Computed values

compound	space group	system	functional	remark	result
tetragonal YZrNb₂Ge₂	P4mm, #99	-	HSEsol	-	volume 19.3 Å³/atom
CsTmCdTe3	Cmcm	(011) surface, ending in Cd over Te, from the bulk band edges	HSE06 hybrid DFT	4f levels left out	surface ionization energy 4.96 eV
orthorhombic YIrAl	Pnma, #62	-	r2SCAN meta-GGA	-	elastic constant (C11) 184 GPa; elastic constant (C12) 111 GPa; elastic constant (C13) 84.6 GPa; elastic constant (C22) 170 GPa; elastic constant (C23) 118 GPa; elastic constant (C33) 186 GPa
hexagonal EuAgBi	P6₃/mmc, #194	-	r²SCAN+rVV10	-	calculated band gap with spin-orbit coupling 0.00 eV
MnHf(AsO4)2	I-4m2	at 300 K	r²SCAN+U	-	lattice thermal conductivity within one 100 nm grain (a) 4.7 W/(m K); lattice thermal conductivity within one 100 nm grain (b) 4.7 W/(m K); lattice thermal conductivity within one 100 nm grain (c) 5.6 W/(m K)
rhombohedral ZrNb₂C₂	R3̄m, #166	using the TaNb₂C₂ cell parameters	vdW-DF-cx	-	density of states within about 0.2 eV of the Fermi level 0.297 states/eV per atom
orthorhombic LiSi₂BO₆	Ibam, #72	-	r²SCAN+SOC	-	valence spin splitting 0.00 meV; valence spin splitting coefficient α 0.00 eV Å; conduction spin splitting 0.00 meV; conduction spin splitting coefficient α 0.00 eV Å
(110) monoclinic BaInNbO₅ surface	C2/c, #15	outermost layer O, subsurface Ba, from the bulk band edges	HSE06 hybrid DFT	-	surface electron affinity 2.18 eV
monoclinic Li₂Sc₂ZrSe₆	C2/m, #12	-	r²SCAN+SOC	-	valence split off energy 0.44 eV; valence spin splitting 0.00 meV; valence spin splitting coefficient α 0.00 eV Å; conduction spin splitting 0.00 meV; conduction spin splitting coefficient α 0.00 eV Å
rhombohedral BaSrNI	R3̄m, #166	-	r²SCAN+rVV10	-	vibrational free energy (50 K) 25 meV/atom; vibrational free energy (100 K) 18 meV/atom; vibrational free energy (200 K) -7 meV/atom; vibrational free energy (298 K) -43 meV/atom; vibrational free energy (600 K) -198 meV/atom; vibrational free energy (1000 K) -464 meV/atom
monoclinic BaYCr₂O₈	C2, #5	-	r²SCAN+U	-	shear modulus 22.6 GPa; Young's modulus 59.4 GPa; Poisson ratio 0.32; density 3.68 g/cm³; hydrostatic bulk modulus 53.3 GPa; universal anisotropy index 0.81
hexagonal ordered In₀.₂₅Al₀.₇₅Te	P6₃mc, #186	-	r²SCAN and r²SCAN+rVV10	-	static dielectric constant 9.0